Computed values

With vdW-DF-cx, we obtain for MoF5 (C2/m) a net moment of 0.00 μB/formula unit. Calculations on MgNi$_3$O$_4$ (Pm-3m) with DFT-r2SCAN yield a net moment of 0.00 μB/formula unit. With DFT-r2SCAN, we obtain for Mn$_3$Os$_{13}$ (Amm2) a net moment of 1.98 μB/formula unit. Calculations on La$_3$CuGeS$_7$ (P6$_3$) with DFT-r2SCAN yield a net moment of 0.00 μB/formula unit. With DFT-r2SCAN, we obtain for VCrRh2 (I4/mmm) a net moment of 0.00 μB/formula unit. With DFT-r2SCAN, we obtain for Y3Ni2Si3 (Cmcm) a net moment of 0.00 μB/formula unit. Calculations on NaNi$_4$O$_8$ (C2/m) with DFT-r2SCAN (remark: the magnetic order is undecided) yield a net moment of 1.00 μB/formula unit. With DFT-r2SCAN, we obtain for Tl2Fe4O7 (Cm) a net moment of 0.00 μB/formula unit.